## Ge₂NdPd (Cmcm)
r²SCAN results
first-neighbor distance r(Pd–Ge): 2.44 Å
first-neighbor distance r(Nd–Ge): 3.25 Å